{"compound": "Cr4Zn2CO", "space_group": "P-3m1", "method": "r²SCAN", "remark": "not the ground state; doubtful", "unit cell volume [Å³]": 85.25, "number of atoms in the cell": 8, "volume per atom [Å³]": 10.66}
{"compound": "Sn4S2SeTe", "space_group": "Pm", "method": "LDA", "unit cell volume [Å³]": 414.4, "number of formula units Z": 2, "volume per atom [Å³]": 25.90}